First-principles data

We ran HSE on a Li dopant on a Zn site in GeO<sub>3</sub>Zn ilmenite and found that its (+/0) charge transition level above the VBM is 0.51 eV, its (+/0) charge transition level below the CBM is 3.91 eV, its (0/−) charge transition level above the VBM is 0.62 eV and its (0/−) charge transition level below the CBM is 3.80 eV. When InPdPt<sub>2</sub> in P4/mmm, tetragonal is calculated with r²SCAN, the ε<sub>2</sub> at 3 eV excluding the intraband (Drude) term is 13 and the ε<sub>2</sub> at 5 eV excluding the intraband (Drude) term is 7.1. When MgSe<sub>5</sub>Sn<sub>4</sub> in R-3m, rhombohedral ((0001) in-plane biaxial strain of -0.5%) is calculated with GGA-PBEsol, the mean atomic volume is 25.2 Å3/atom. When Au<sub>3</sub>LaZn<sub>4</sub> in P4/mmm, tetragonal is calculated with r²SCAN, the absorption cross section per particle volume (C<sub>abs</sub>/V) for a small sphere immersed in water, 400 to 700 nm is 21 μm²/μm³ and the absorption cross section per particle volume (C<sub>abs</sub>/V) for a small sphere immersed in water, 700 to 1350 nm is 2.8 μm²/μm³. When MgFeCr4O8 in Cm (at 300 K) is calculated with r2SCAN+U, the κ<sub>L</sub>,a is 22 W m-1 K-1, the lattice thermal conductivity along the b axis is 22 W m-1 K-1 and the lattice thermal conductivity along the c axis is 23 W m-1 K-1. When PbSWO6 in P3 (on the lattice of BaSWO6) is calculated with HSE (remark: without LO-TO splitting), the ω<sub>max</sub>(Γ) is 1023 cm⁻¹. When LaPdRuY in F-43m, cubic is calculated with vdW-DF-C09 (remark: doubtful: it includes the strain energy of another functional's geometry), the E<sub>form</sub> is -0.47 eV per atom. We ran r²SCAN on ν-BDyO<sub>3</sub> and found that its elastic stiffness constant C<sub>45</sub> is 0.2 GPa, its elastic stiffness constant C<sub>46</sub> is -9.9 GPa and its elastic stiffness constant C<sub>56</sub> is -10.1 GPa. When a random alloy of Ca0.5Sr0.5MoO4 in I41/a is calculated with HSE, the computed band gap with SOC is 5.06 eV and the computed band gap bowing parameter is 0.02 eV. We ran r²SCAN on AlAu<sub>4</sub>CaZn<sub>2</sub> in R-3m, rhombohedral and found that its ε<sub>2</sub> at 3 eV excluding the intraband (Drude) term is 8.1 and its ε<sub>2</sub> at 5 eV excluding the intraband (Drude) term is 4.2. When Au<sub>8</sub>CuSn<sub>2</sub> in Immm, orthorhombic is calculated with r²SCAN, the (ρλ)_max (worst transport axis) is 18.2 ×10⁻¹⁶ Ω m². When Bi<sub>2</sub>Se<sub>5</sub> in Fdd2, orthorhombic is calculated with HSE, the computed lowest direct bandgap is 1.007 eV. We ran r²SCAN on B<sub>4</sub>CrMn<sub>2</sub> in Immm, orthorhombic and found that its mean atomic volume is 8.1 Å3/atom. When K4GaBr5 in I4 is calculated with PET-MAD-S 1.6 (machine-learned potential), the mean atomic volume is 35.6 Å3/atom. When ZrNiSi in P63mc (on the lattice of TiNiSi) is calculated with SOGGA, the mean density of states in a window of roughly ±0.2 eV centred on E<sub>F</sub> is 0.272 states/eV per atom. When VFeNiAl in F-43m is calculated with r²SCAN, the mean atomic volume is 11.8 Å3/atom. When holes in BiGeF7 in P21 is calculated with HSE06 + spin-orbit coupling, the (S²σ/τ)_max at room temperature is 5.7 ×10¹⁰ W/(m K² s), the (S²σ/τ)_max at T = 600 K is 16 ×10¹⁰ W/(m K² s) and the (S²σ/τ)_max at T = 900 K is 24 ×10¹⁰ W/(m K² s). When Ge<sub>2</sub>S<sub>2</sub>SeSn<sub>2</sub>Te in Pm, monoclinic is calculated with rVV10, the mean atomic volume is 27.4 Å3/atom. When melt-quenched amorphous Zn-Ga-O (cation ratio Zn:Ga = 52:48) is calculated with r2SCAN+rVV10 (remark: a learned potential made the glass), the Cahill minimum lattice thermal conductivity at room temperature is 0.95 W m-1 K-1, the Cahill minimum lattice thermal conductivity κ<sub>min</sub> at high temperature is 1.1 W m-1 K-1, the longitudinal elastic wave speed is 5.07 km/s and the transverse speed of sound is 2.58 km/s. We ran r2SCAN+U on TaVO4 in P-421m and found that its ρ is 7.39 g/cm³. We ran r2SCAN+rVV10 on C<sub>3</sub>H<sub>18</sub>ClLaNO<sub>13</sub>P<sub>3</sub> in Cc, monoclinic and found that its elastic stiffness constant C<sub>44</sub> is 19.2 GPa, its elastic stiffness constant C<sub>55</sub> is 15.5 GPa, its elastic stiffness constant C<sub>66</sub> is 9.0 GPa, its elastic stiffness constant C<sub>15</sub> is 2.1 GPa, its elastic stiffness constant C<sub>25</sub> is 1.4 GPa and its elastic stiffness constant C<sub>35</sub> is 2.2 GPa. When a K vacancy defect in K<sub>3</sub>PaS<sub>6</sub>Sn<sub>2</sub> in C2/m, monoclinic (4g position, fractional coordinates 0, 0.32, 0, growth environment where the defect forms most readily) is calculated with r2SCAN+rVV10 with HSE06 band edges, the formation energy (E<sub>F</sub> = E<sub>g</sub>/2) is -0.12 eV. We ran HSE on O<sub>6</sub>Pd<sub>2</sub>Ti in P2<sub>1</sub>/m, monoclinic and found that its computed direct band gap is 2.62 eV. We ran r2SCAN+rVV10 on melt-quenched amorphous Hf<sub>17.8</sub>Y<sub>14.9</sub>Al<sub>8.7</sub>O<sub>33.4</sub>N<sub>25.2</sub> (remark: a learned potential made the glass) and found that its mass density is 7.082 g/cm³, its Young's modulus (Y) is 141.523 GPa, its average cation coordination number is 5.544, its bond length averaged over all bonds is 2.169 Å and its per-atom formation energy is -2.773 eV per atom. When Mn2O3F in Cmcm is calculated with r2SCAN+U, the N<sub>V</sub> (300 K) is 3e+20 cm^-3, the energy separation to the next valence band of the same spin is 0.00 eV and the ΔE to VB top of opposite spin is 0.31 eV. When Ag<sub>2</sub>GeRaS<sub>4</sub> in I-42m, tetragonal is calculated with r²SCAN, the computed bandgap is 1.09 eV. We ran r²SCAN on B<sub>2</sub>BaO<sub>6</sub>Pt in R-3, rhombohedral (evaluated at temperature T = 600 K) and found that its lattice thermal conductivity along the a axis within a single 100 nm grain is 3.3 W m-1 K-1, its lattice thermal conductivity along the b axis within a single 100 nm grain is 3.3 W m-1 K-1 and its c-axis κ<sub>ph</sub> within one 100 nm crystallite is 1.6 W m-1 K-1. When Al<sub>2</sub>BaSi<sub>2</sub> in Cmcm, orthorhombic is calculated with r²SCAN, the avg. Bader charge (Ba) is 1.27 e, the avg. Bader charge (Al) is 1.08 e and the avg. Bader charge (Si) is -1.71 e. We ran r2SCAN+rVV10 on BaBi<sub>2</sub>O<sub>4</sub> in C2/m, monoclinic and found that its √⟨u²⟩ per Cartesian component for Ba at 298 K is 0.108 Å, its √⟨u²⟩ per Cartesian component for Bi at 298 K is 0.100 Å and its √⟨u²⟩ per Cartesian component for O at 298 K is 0.124 Å. When GeV2S7 in P-3m1 is calculated with r2SCAN+rVV10, the magnetic moment per atom is 0.00 μB per atom. We ran r²SCAN on CaSn<sub>2</sub>Zn in P4/mmm, tetragonal and found that its mean atomic volume is 23.9 Å3/atom. We ran r²SCAN on BaNd<sub>2</sub>O<sub>5</sub>Pt in P4/mbm, tetragonal and found that its bulk modulus B<sub>0</sub> is 137 GPa.